Simulation summary

Li3Ba2TaN4 (space group C2/c)
functional: MACE-MPA-0 (machine-learned potential)
unit cell volume: 627.5 Å³
number of formula units Z: 4

InAlSb₂ (space group Pna2₁)
functional: r2SCAN+rVV10
cell volume: 507.4 Å³
number of formula units Z: 4